Computed values

1. BaLaAg2 (space group P21/m): r²SCAN average partial charge on barium by Bader partitioning 1.08 e, average partial charge on lanthanum by Bader partitioning 1.26 e, average partial charge on silver by Bader partitioning -1.17 e
2. diholmium triselenide (space group Fddd, orthorhombic): r2SCAN+rVV10 average partial charge on holmium by Bader partitioning 1.89 e, average partial charge on selenium by Bader partitioning -1.26 e
3. Mg₃In₁₂Bi (space group P4/mmm, tetragonal): r²SCAN average partial charge on magnesium by Bader partitioning 1.43 e, average partial charge on indium by Bader partitioning -0.34 e, average partial charge on bismuth by Bader partitioning -0.21 e
4. Nb₁₅Rh (space group Pm3̄m, cubic): r²SCAN average partial charge on niobium by Bader partitioning 0.10 e, average partial charge on rhodium by Bader partitioning -1.49 e
5. KSc₅S₈ (space group C2/m, monoclinic): r²SCAN average partial charge on potassium by Bader partitioning 0.88 e, average partial charge on scandium by Bader partitioning 1.87 e, average partial charge on sulfur by Bader partitioning -1.28 e
6. HfTi₄Zn (space group P4/mmm, tetragonal): r²SCAN average partial charge on hafnium by Bader partitioning -0.38 e, average partial charge on titanium by Bader partitioning 0.38 e, average partial charge on zinc by Bader partitioning -1.14 e
7. Zr₄AuC₂Sb (space group P6̄m2, hexagonal): r²SCAN average partial charge on zirconium by Bader partitioning 1.69 e, average partial charge on gold by Bader partitioning -1.35 e, average partial charge on carbon by Bader partitioning -2.19 e, average partial charge on antimony by Bader partitioning -1.04 e
8. C₁₅H₁₅FN₄O₄ (space group P1̄, triclinic): r2SCAN+rVV10 average partial charge on carbon by Bader partitioning 0.59 e, average partial charge on hydrogen by Bader partitioning 0.13 e, average partial charge on oxygen by Bader partitioning -1.24 e, average partial charge on nitrogen by Bader partitioning -1.29 e, average partial charge on fluorine by Bader partitioning -0.70 e
9. FrAg₅Cl₆ (space group C2/m, monoclinic): r2SCAN+rVV10 average partial charge on francium by Bader partitioning 0.86 e, average partial charge on silver by Bader partitioning 0.58 e, average partial charge on chlorine by Bader partitioning -0.63 e
10. La₇GaCl₁₂ (space group R3̄, rhombohedral): r2SCAN+rVV10 average partial charge on lanthanum by Bader partitioning 1.61 e, average partial charge on gallium by Bader partitioning -1.94 e, average partial charge on chlorine by Bader partitioning -0.78 e
11. Cu₂ZnMnTe₄ (space group I4̄2m, tetragonal): r2SCAN+rVV10 average partial charge on copper by Bader partitioning 0.24 e, average partial charge on zinc by Bader partitioning 0.55 e, average partial charge on manganese by Bader partitioning 0.90 e, average partial charge on tellurium by Bader partitioning -0.48 e
12. EuGe3I8 (space group P3m1): r2SCAN+rVV10 average partial charge on europium by Bader partitioning 1.42 e, average partial charge on germanium by Bader partitioning 0.76 e, average partial charge on iodine by Bader partitioning -0.46 e